Task: estimate the r2SCAN result for the Zn-Ga-Al compound Zn6GaAl (P4/mmm, No. 123).
Answer: energy above hull 49 meV/atom, cohesive energy 1.86 eV/atom, states at Fermi level 0.27 per eV per atom, unenhanced Sommerfeld coefficient 5.04 mJ/(mol K²) and density 6.78 g/cm³

Task: estimate the r2SCAN result for the La-Au-Al compound La2Au12Al7 (P-6, No. 174).
Answer: energy above hull 15 meV/atom, cohesive energy 4.10 eV/atom, states at Fermi level 0.38 per eV per atom, unenhanced Sommerfeld coefficient 18.9 mJ/(mol K²), density 11.97 g/cm³ and formation energy with spin-orbit coupling -0.595 eV/atom

Task: estimate the r2SCAN result for the Sc-Zr-Cu compound ScZr2Cu3 (P4/mmm, No. 123).
Answer: energy above hull 37 meV/atom, cohesive energy 4.68 eV/atom, states at Fermi level 0.62 per eV per atom, unenhanced Sommerfeld coefficient 8.82 mJ/(mol K²) and density 6.72 g/cm³

Q: What does r2SCAN give for the lanthanum copper aluminum germanide La2Cu4AlGe3 (P-4m2, No. 115)?
A: The energy above hull is 23 meV/atom, the cohesive energy is 4.44 eV/atom, the states at Fermi level is 0.37 per eV per atom, the unenhanced Sommerfeld coefficient is 8.7 mJ/(mol K²) and the density is 7.14 g/cm³.

Task: estimate the r²SCAN+rVV10 result for the barium calcium palladium antimonide Ba2CaPd4Sb3 (P-4m2, No. 115).
Answer: energy above hull 21 meV/atom, cohesive energy 4.21 eV/atom, states at Fermi level 0.48 per eV per atom, unenhanced Sommerfeld coefficient 11.2 mJ/(mol K²), density 7.47 g/cm³ and formation energy with spin-orbit coupling -0.918 eV/atom

Task: estimate the r2SCAN result for the iron iridium silicide Fe2IrSi (F-43m, No. 216).
Answer: energy above hull 29 meV/atom, cohesive energy 5.65 eV/atom, states at Fermi level 0.41 per eV per atom, unenhanced Sommerfeld coefficient 3.84 mJ/(mol K²), density 11.31 g/cm³ and formation energy with spin-orbit coupling -0.363 eV/atom

Q: What does r2SCAN give for EuCu2Sb2 (P4/nmm)?
A: The energy above hull is 18 meV/atom, the cohesive energy is 3.53 eV/atom, the states at Fermi level is 0.41 per eV per atom, the unenhanced Sommerfeld coefficient is 4.80 mJ/(mol K²), the density is 7.95 g/cm³ and the formation energy with spin-orbit coupling is -0.512 eV/atom.

Q: What does r²SCAN+rVV10 give for the barium rhodium copper antimonide Ba2RhCuSb2 (P-6m2, No. 187)?
A: The energy above hull is 83 meV/atom, the cohesive energy is 4.14 eV/atom, the states at Fermi level is 0.72 per eV per atom, the unenhanced Sommerfeld coefficient is 10.14 mJ/(mol K²), the density is 6.58 g/cm³ and the formation energy with spin-orbit coupling is -0.807 eV/atom.